DFT results

We ran r2SCAN meta-GGA on Mg2ZnO3 (P3m1) (at 12 GPa) and found that its ΔV/V is -12.48 %.
When 3R-MoSSe (R3m, no. 160) (under 2 GPa pressure) is calculated with r2SCAN+D3(BJ), the ΔV/V is -3.713 %.